{"formula": "tetragonal Co3MnO4", "sg": "I-42m, #121", "xc": "r2SCAN+U", "largest atomic magnetic moment [μ_B]": 3.90, "magnetisation μ_0M [T]": 0.48, "magnetic energy difference ΔE = E_other − E_FM (lowest-energy other order) [meV per magnetic atom]": -131}
{"formula": "AuCrGeS4", "sg": "P2/m", "xc": "DFT-r2SCAN", "largest atomic magnetic moment [μ_B]": 2.61, "magnetisation μ_0M [T]": 0.00, "magnetic energy difference ΔE = E_other − E_FM (lowest-energy other order) [meV per magnetic atom]": -50}